{"formula": "rock salt CaTe", "sg": "Fm-3m", "case": "-3.6% biaxial (001) strain at constant perpendicular cell length", "xc": "GGA-PBEsol", "average nearest-neighbour interatomic distance [Å]": 3.036, "smallest first-neighbour distance of tellurium [Å]": 3.036, "longest Te bond length in the first coordination shell [Å]": 3.150}
{"formula": "AgS2", "sg": "Fmmm", "xc": "r2SCAN+D3(BJ)", "density of electronic states g(E) within roughly 0.4 eV on either side of the Fermi level [states/eV per atom]": 0.152}